Simulation summary

Calculations on Sr₂MgPt₃Ge₄ (P4̄m2) with r2SCAN yield an ε2 at 3 eV excluding the intraband (Drude) term of 5.2 and an ε2 at 5 eV excluding the intraband (Drude) term of 6.5.
Calculations on Pb₂US₄Br (C2/m) with r²SCAN+rVV10 yield a me* along a of 4.8 m0 and an electron effective mass along [010] of 14 m0.